When RbKFe₂S₄ in No. 5 is calculated with r²SCAN+rVV10, the second-order elastic constant C46 is -2.7 GPa.

We ran DFT-r2SCAN on ZrMnPt₆ in No. 123 and found that its second-order elastic constant C11 is 323 GPa, its second-order elastic constant C12 is 180 GPa, its second-order elastic constant C13 is 188 GPa, its second-order elastic constant C33 is 323 GPa, its second-order elastic constant C44 is 119 GPa and its second-order elastic constant C66 is 109 GPa.

We ran DFT-r2SCAN on AgCu₂SbS₄ in No. 121 and found that its second-order elastic constant C11 is 87.3 GPa, its second-order elastic constant C12 is 60.9 GPa, its second-order elastic constant C13 is 59.9 GPa, its second-order elastic constant C33 is 87.1 GPa, its second-order elastic constant C44 is 27.8 GPa and its second-order elastic constant C66 is 35.2 GPa.

We ran DFT-r2SCAN on Mg₂AgAl₃ in No. 166 and found that its second-order elastic constant C11 is 108 GPa, its second-order elastic constant C12 is 56.9 GPa, its second-order elastic constant C13 is 49.7 GPa, its second-order elastic constant C33 is 136 GPa, its second-order elastic constant C44 is 25.0 GPa and its second-order elastic constant C14 is 2.9 GPa.

We ran r²SCAN+rVV10 on cesium tetrachlorogallate in No. 62 and found that its second-order elastic constant C44 is 3.9 GPa, its second-order elastic constant C55 is 8.2 GPa and its second-order elastic constant C66 is 1.3 GPa.

We ran DFT-r2SCAN on CaNi2GeAs in I4mm and found that its second-order elastic constant C11 is 187 GPa, its second-order elastic constant C12 is 42.3 GPa, its second-order elastic constant C13 is 68.6 GPa, its second-order elastic constant C33 is 150 GPa, its second-order elastic constant C44 is 49.0 GPa and its second-order elastic constant C66 is 28.6 GPa.

When Ni2Rh4Sn2B in I4/mmm is calculated with DFT-r2SCAN, the second-order elastic constant C11 is 340 GPa, the second-order elastic constant C12 is 132 GPa, the second-order elastic constant C13 is 159 GPa, the second-order elastic constant C33 is 301 GPa, the second-order elastic constant C44 is 85.6 GPa and the second-order elastic constant C66 is 76.4 GPa.

We ran DFT-r2SCAN on Y₅Sc₅Si₆ in No. 38 and found that its second-order elastic constant C44 is 70.0 GPa, its second-order elastic constant C55 is 57.2 GPa and its second-order elastic constant C66 is 57.6 GPa.

When Sr₂BiAuO₆ in No. 12 is calculated with DFT-r2SCAN, the second-order elastic constant C46 is 0.9 GPa.

We ran r²SCAN+rVV10 on HfSnSe₄ in No. 10 and found that its second-order elastic constant C46 is 1.2 GPa.

When Y₂Ni₃CuGe₄ in No. 115 is calculated with DFT-r2SCAN, the second-order elastic constant C11 is 218 GPa, the second-order elastic constant C12 is 58.3 GPa, the second-order elastic constant C13 is 103 GPa, the second-order elastic constant C33 is 196 GPa, the second-order elastic constant C44 is 67.7 GPa and the second-order elastic constant C66 is 45.3 GPa.

When lanthanum monoxide in No. 70 is calculated with r²SCAN+rVV10, the second-order elastic constant C44 is 23.7 GPa, the second-order elastic constant C55 is 39.9 GPa and the second-order elastic constant C66 is 32.4 GPa.

We ran r²SCAN+rVV10 on NiN₂S₂ in No. 12 (remark: elastically unstable) and found that its second-order elastic constant C44 is -0.8 GPa, its second-order elastic constant C55 is 3.5 GPa, its second-order elastic constant C66 is 35.4 GPa, its second-order elastic constant C15 is 2.7 GPa, its second-order elastic constant C25 is -1.8 GPa and its second-order elastic constant C35 is -1.0 GPa.

When Er₂FeC₄ in No. 72 is calculated with DFT-r2SCAN, the second-order elastic constant C44 is 58.0 GPa, the second-order elastic constant C55 is 77.9 GPa and the second-order elastic constant C66 is 46.3 GPa.

We ran r²SCAN+rVV10 on NaCuZrTe₃ in No. 62 and found that its second-order elastic constant C44 is 17.4 GPa, its second-order elastic constant C55 is 6.0 GPa and its second-order elastic constant C66 is 15.0 GPa.

When YGaS₃ in No. 40 is calculated with r²SCAN+rVV10 (remark: elastically unstable), the second-order elastic constant C11 is 101 GPa, the second-order elastic constant C12 is 15.4 GPa, the second-order elastic constant C13 is 19.4 GPa, the second-order elastic constant C22 is 25.5 GPa, the second-order elastic constant C23 is 7.7 GPa and the second-order elastic constant C33 is 74.8 GPa.

When Zr₄BiAsP₂ in No. 187 is calculated with DFT-r2SCAN, the second-order elastic constant C11 is 193 GPa, the second-order elastic constant C12 is 77.8 GPa, the second-order elastic constant C13 is 90.2 GPa, the second-order elastic constant C33 is 212 GPa and the second-order elastic constant C44 is 110 GPa.

When LaMgPd4 in F-43m is calculated with DFT-r2SCAN, the second-order elastic constant C11 is 158 GPa, the second-order elastic constant C12 is 98.5 GPa and the second-order elastic constant C44 is 38.7 GPa.

We ran DFT-r2SCAN on Nb₃Si₂ in No. 127 and found that its second-order elastic constant C11 is 365 GPa, its second-order elastic constant C12 is 142 GPa, its second-order elastic constant C13 is 127 GPa, its second-order elastic constant C33 is 316 GPa, its second-order elastic constant C44 is 138 GPa and its second-order elastic constant C66 is 122 GPa.

When CdSb₂ in No. 98 is calculated with r²SCAN+rVV10 and r²SCAN, the second-order elastic constant C11 is 41.3 GPa, the second-order elastic constant C12 is 33.7 GPa, the second-order elastic constant C13 is 28.7 GPa, the second-order elastic constant C33 is 67.2 GPa, the second-order elastic constant C44 is 26.4 GPa and the second-order elastic constant C66 is 28.6 GPa.

When KV₄O₁₀ in No. 63 is calculated with r²SCAN+U, the second-order elastic constant C11 is 242 GPa, the second-order elastic constant C12 is 92.0 GPa, the second-order elastic constant C13 is 38.3 GPa, the second-order elastic constant C22 is 168 GPa, the second-order elastic constant C23 is 36.1 GPa and the second-order elastic constant C33 is 53.7 GPa.

We ran r²SCAN+U on CoF2 in Pbcn and found that its second-order elastic constant C11 is 112 GPa, its second-order elastic constant C12 is 93.6 GPa, its second-order elastic constant C13 is 86.0 GPa, its second-order elastic constant C22 is 159 GPa, its second-order elastic constant C23 is 90.9 GPa and its second-order elastic constant C33 is 175 GPa.

When BaCu2HfS4 in I222 is calculated with DFT-r2SCAN, the second-order elastic constant C11 is 84.7 GPa, the second-order elastic constant C12 is 25.9 GPa, the second-order elastic constant C13 is 22.9 GPa, the second-order elastic constant C22 is 44.3 GPa, the second-order elastic constant C23 is 18.5 GPa and the second-order elastic constant C33 is 58.3 GPa.

When Pd3Cu3In2 in Pmmm is calculated with DFT-r2SCAN, the second-order elastic constant C11 is 183 GPa, the second-order elastic constant C12 is 126 GPa, the second-order elastic constant C13 is 123 GPa, the second-order elastic constant C22 is 194 GPa, the second-order elastic constant C23 is 127 GPa and the second-order elastic constant C33 is 191 GPa.

When ordered Ta₀.₇₅Nb₀.₂₅S₂ in No. 166 is calculated with r²SCAN+rVV10, the second-order elastic constant C11 is 170 GPa, the second-order elastic constant C12 is 40.2 GPa, the second-order elastic constant C13 is 10.0 GPa, the second-order elastic constant C33 is 48.8 GPa, the second-order elastic constant C44 is 7.4 GPa and the second-order elastic constant C14 is 0.4 GPa.

When ordered PdSn₀.₇₅Ge₀.₂₅ in No. 6 is calculated with DFT-r2SCAN, the second-order elastic constant C44 is 48.7 GPa, the second-order elastic constant C55 is 71.3 GPa, the second-order elastic constant C66 is 75.5 GPa, the second-order elastic constant C15 is 3.4 GPa, the second-order elastic constant C25 is -1.7 GPa and the second-order elastic constant C35 is -4.5 GPa.

When C₁₄H₂₀Cl₂N₄O₄ in No. 2 is calculated with r²SCAN+rVV10, the second-order elastic constant C45 is 0.6 GPa, the second-order elastic constant C46 is 1.2 GPa and the second-order elastic constant C56 is 4.0 GPa.

We ran DFT-r2SCAN on K2Na2IrO4 in P21/c and found that its second-order elastic constant C46 is 1.1 GPa.

When C₄H₆N₂O₆ in No. 2 is calculated with r²SCAN+rVV10, the second-order elastic constant C44 is 21.2 GPa, the second-order elastic constant C55 is 12.2 GPa, the second-order elastic constant C66 is 9.5 GPa, the second-order elastic constant C14 is -1.4 GPa, the second-order elastic constant C15 is -1.7 GPa and the second-order elastic constant C16 is -7.0 GPa.

We ran r²SCAN+U on Mn3Fe2V(PO4)6 in P1 and found that its second-order elastic constant C44 is 59.0 GPa, its second-order elastic constant C55 is 53.1 GPa, its second-order elastic constant C66 is 49.8 GPa, its second-order elastic constant C14 is 0.5 GPa, its second-order elastic constant C15 is 7.3 GPa and its second-order elastic constant C16 is -1.2 GPa.

We ran DFT-r2SCAN on Pt₂ZrAl in No. 194 and found that its second-order elastic constant C11 is 296 GPa, its second-order elastic constant C12 is 159 GPa, its second-order elastic constant C13 is 125 GPa, its second-order elastic constant C33 is 321 GPa and its second-order elastic constant C44 is 62.8 GPa.

When PtAu2Al6 in Immm is calculated with DFT-r2SCAN, the second-order elastic constant C11 is 190 GPa, the second-order elastic constant C12 is 101 GPa, the second-order elastic constant C13 is 81.0 GPa, the second-order elastic constant C22 is 167 GPa, the second-order elastic constant C23 is 104 GPa and the second-order elastic constant C33 is 189 GPa.